Crystal	Symmetry	Method	Highest magnetic moment on any atom [μ_B]	μ_0M_s [T]	Absolute spin polarisation at the Fermi level [%]	Energetic preference for ferromagnetism over the lowest-lying alternative ordering [meV per magnetic atom]
MgCoRh2	Fm-3m, no. 225	DFT (r2SCAN)	2.44	0.81	81	59.6